DFT results

- CaGe(BO3)2 (R-3): derived from HSE06 under pressure (with r2SCAN's cells and pressures) decrease in the HSE06 gap difference (minimum direct minus fundamental) at 1% larger cell volume 31.6 meV